DFT results

Compound	Symmetry	Functional	Reflectance at a wavelength of 450 nm [%]	Reflectance at a wavelength of 550 nm [%]	Reflectance at a wavelength of 633 nm [%]	Reflectance at a wavelength of 650 nm [%]
monoclinic La₆As₃P₂S	C2/m	r2SCAN+rVV10	30	30	32	32
tetragonal intermetallic Y₂PdZn₃Al₄	P-4m2	r2SCAN	53	53	53	53
Pt9ZnIn2	P4/mmm	r2SCAN	59	70	63	62
LaPd2Al2	P4/nmm	r2SCAN	49	59	66	67
hexagonal gadolinium rhodium silicide GdRh₃Si₂	P6/mmm	r2SCAN	43	63	63	62
rhombohedral intermetallic Sc₃TiNi₈	R3m	r2SCAN	55	64	72	74
TiTaGaC	P-6m2	r2SCAN	49	45	49	49
tetragonal intermetallic Ca₃Bi₅	I-4m2	r2SCAN+rVV10	64	67	67	67
monoclinic scandium osmium carbide Sc₃OsC₄	C2/m	r2SCAN	43	42	45	46
Ca2Pd4InSi3	P-4m2	r2SCAN	58	68	66	66
hexagonal intermetallic ZrAuZn	P6₃/mmc	r2SCAN	57	61	61	60
tetragonal strontium manganese nickel phosphide SrMnNiP₂	I-4m2	r2SCAN	36	42	36	35
cubic Au₂Ti₆ON	Fm-3m	r2SCAN	48	56	54	54
CuTi8N4	C2/m	r2SCAN	46	50	50	51
tetragonal barium palladium indium antimonide Ba₂Pd₄In₃Sb	P-4m2	r2SCAN	41	64	71	71
Hf2ZrCo	P4/mmm	r2SCAN	50	54	56	56